Computed values

Ag2GaAlS4 [I-4] | DFT-LDA | lowest optical-branch frequency at the BZ center (negative for an imaginary mode): 36.61 cm-1
Cu2F3 [Imm2] | r2SCAN meta-GGA | Cu local moment: 0.42 μ_B